| crystal | symmetry | theory | estimated energy separation from the Ce³⁺ 5d state to the conduction band minimum [eV] |
|---|---|---|---|
| GdO4Rb2Sc | P2/c | PBEsol, at the ground state's structure | 0.21 |
| Ac2GdI2KO4 | P4/mmm | PBEsol, at the ground state's structure | -0.04 |